Simulation summary

With r²SCAN, we obtain for BaB₈O₆ (C2/m) a conventional cell volume (30 atoms) of 333.3 Å³ and a volume per atom of 11.11 Å³.

Calculations on Cd3I2 (Fddd) with r²SCAN+D4 yield a conventional cell volume of 1490 Å³, a number of atoms in the cell of 40 and a volume per atom of 37.24 Å³.